[r²SCAN] orthorhombic LiMg3(PO4)(P2O7) (Pnma): net magnetic moment = 0.00 μB/formula unit
[PBE+U] monoclinic CsMnSn3O8 (Pc) (remark: another spin order may be lower): net magnetic moment = 4.00 μB/formula unit